At the r2SCAN+rVV10 level, AlGaTeS (space group No. 156) shows a layer step in vacuum level of 0.30 eV, a layer thickness between outermost nuclei of 4.73 Å, a layer strain when freed of -0.2 %, a layer spacing in the crystal of 8.16 Å and a shortest contact between layers of 4.10 Å.